titanium monotelluride (space group Pnma, #62) by r²SCAN -> sizes of spin moments (with spin-orbit coupling, Ti) 1.08 μB
CeSb (space group Fm-3m) by r2SCAN+rVV10 -> sizes of spin moments (with spin-orbit coupling, Ce) 1.01 μB
NpPuI6 (space group C2/c) by r2SCAN+rVV10 -> sizes of spin moments (with spin-orbit coupling, Np) 3.70 μB, sizes of spin moments (with spin-orbit coupling, Pu) 4.78 μB, net spin moment (with spin-orbit coupling) 8.76 μB per formula unit
TlCrBrCl2 (space group P4/mmm, #123) by r2SCAN+U+rVV10 -> sizes of spin moments (with spin-orbit coupling, Cr) 3.54 μB, net spin moment (with spin-orbit coupling) 4.00 μB per formula unit
Sr2PuO4 (space group Pbam, #55) by r2SCAN+U -> sizes of spin moments (with spin-orbit coupling, Pu) 3.35 μB
RbPuVF6 (space group Imma, #74) by r2SCAN+U -> sizes of spin moments (with spin-orbit coupling, Pu) 4.28 μB, sizes of spin moments (with spin-orbit coupling, V) 2.23 μB
Tl3Pu2HfS6 (space group C2/m, #12) by r2SCAN+rVV10 -> sizes of spin moments (with spin-orbit coupling, Pu) 4.70 μB, net spin moment (with spin-orbit coupling) 10.62 μB per formula unit
Rb2RhTe3O12 (space group R-3m, #166) by r²SCAN -> sizes of spin moments (with spin-orbit coupling, Rh) 0.50 μB